DFT results

[HSE06+D3] AlTiSe3 in Cmc21 (remark: the magnetic order is undecided): site magnetic moment (max.) = 0.84 Bohr magnetons, magnetization = 0.10 T, magnetic energy difference ΔE = E_other − E_FM (lowest-energy other order) = -1 meV per magnetic atom
[DFT-r2SCAN] K2Sn2Si2O7 in P-3m1, at 600 K: third-order anharmonic force in classically sampled thermal configurations as a percent of the harmonic force = 22, four-phonon percentage of the total scattering rate of heat-carrying phonons = 22, Wigner coherence term as a percentage of total κ_L = 18